Computed values

compound & symmetry & method & remark & result \\
\hline
Sr3V2O8 & Cmce & DFT-HSE06 & - & net moment 0.00 μB/formula unit \\
MnGeO4 & Pbcn & r2SCAN+rVV10 & - & total spin moment 0.00 μB per formula unit \\
RhCuO₂ & R3̄m, #166 & DFT (LDA) & - & magnetic moment per formula unit 0.00 μB \\
NdPd3H4 & P21212 & r2SCAN+rVV10 & 4f moments left out & magnetic moment 0.00 μB per formula unit \\
cubic antiperovskite BiBa₃N & - & r2SCAN+rVV10 & - & M_tot per f.u. 0.00 μB \\
MnBa₃O₄ & R3̄c, #167 & DFT-r2SCAN & other calculations of this phase find no net moment & net moment per formula unit 3.00 μB \\
BiHo₆SbO₆ & Cm, #8 & DFT-r2SCAN & 4f moments left out & magnetic moment per formula unit 0.00 μB \\
CdCl2-type CoCl₂ & - & LDA (VWN) & other calculations of this phase find no net moment & total spin moment 3.0 μB per formula unit \\
BiYCs₂ & Cmcm, #63 & DFT-r2SCAN & the magnetic order is undecided & total spin moment 0.43 μB/formula unit \\
γ-Zn₃P₂O₈ & - & DFT-r2SCAN & - & magnetic moment 0.00 μB/formula unit \\
D03 GaFe₃ & Fm3̄m, #225 & DFT-PBEsol & - & net magnetic moment 5.91 μB per formula unit \\
TaSc₂LiO₆ & Pmn2₁, #31 & DFT-r2SCAN & - & total spin moment 0.00 μB per formula unit \\
SnVRh₂ & I4/mmm, #139 & DFT-PBE & - & magnetic moment per formula unit 0.00 μB \\
AlNiCo₂ & P4/mmm, #123 & HSEsol & other calculations of this phase find no net moment & total spin moment 3.31 μB per formula unit \\
SnMnSe₃ & R3, #146 & DFT-PBEsol & another spin order may be lower & magnetic moment 3.45 μB/formula unit \\
WAg₂S₄ & I4̄2m, #121 & DFT-r2SCAN & - & total spin moment 0.00 μB/formula unit \\
FeO & C2/c & r2SCAN+U & - & net magnetic moment 0.00 μB per formula unit \\
V₅Mg₈O₁₆ & C2/m, #12 & r2SCAN+U & the magnetic order is undecided & net magnetic moment 0.00 μB per formula unit \\
KRbSiF₆ & P4/nmm, #129 & DFT-r2SCAN & - & magnetic moment per formula unit 0.00 μB \\
Sr2TiRuO6 & Fm-3m & MS-PBEl & - & net magnetic moment 2.0 μB/formula unit \\
PdCo₃ & P4/mmm, #123 & DFT-PBEsol & another spin order may be lower & net moment 5.35 μB/formula unit \\
Ga₂Pt₈V & C2/m, #12 & DFT-r2SCAN & - & M_tot per f.u. 0.00 μB \\
Ta₂La₃N₆ & I4/mmm, #139 & DFT-r2SCAN & - & magnetic moment 0.00 μB/formula unit \\
BiN₉ & P1̄, #2 & DFT-r2SCAN & - & total spin moment per formula unit 0.00 μB \\